Ti3O5 (space group Cmc21), double counting: following, bands: r2scan, kelvin: 600 by r2SCAN+DMFT at 600 K, paramagnetic => maximum persistent local moment μ_loc (one Cartesian component, paramagnetic DMFT) 0.94 μ_B, max. local √⟨m_z²⟩ (DMFT) 1.34 μ_B